Simulation summary

formula & symmetry & method & result \\
\hline
SrBiMn2O6 & I4mm & DFT-r2SCAN & volume of the unit cell 232.2 Å³; number of atoms in the cell 20 \\
NaYSi2O4(OH)4 & I-4 & r2SCAN+rVV10 & conventional cell volume 294.7 Å³; number of formula units Z 2 \\